r2SCAN meta-GGA predicts that Zr3Sn (Cmcm) has a total magnetic moment of 0.00 μB per formula unit.
r2SCAN meta-GGA predicts that LuPtIn2 (Cmcm) has a net magnetisation per formula unit of 0.00 μB.
B3LYP predicts that La16Bi15AlO48 (R3) has a magnetic moment of 0.00 μB/formula unit.
r2SCAN+U gives cubic perovskite thallium manganese trichloride (Pm-3m) a total magnetic moment of 0.00 μB per formula unit.
r2SCAN+rVV10 gives NaBP2O7 (Pcca) a magnetic moment of 0.00 μB/formula unit.
AM05 predicts that HfV2O6 (C2/m) (remark: other calculations of this phase find no net moment) has a magnetic moment of 2.00 μB/formula unit.
r2SCAN meta-GGA gives TaNb5C6 (C2/m) a net moment per formula unit of 0.00 μB.
HSE06 hybrid DFT predicts that SrZrN2 (R-3m) has a total magnetic moment of 0.00 μB/formula unit.